DFT results

Task: estimate the r²SCAN result for KNa10Al11O22 (Cm).
Answer: cell volume (Z = 2) 1097 Å³

Q: What does r2SCAN+rVV10 give for C8H8N2 (P212121)?
A: The conventional cell volume is 640.1 Å³ and the number of formula units Z is 4.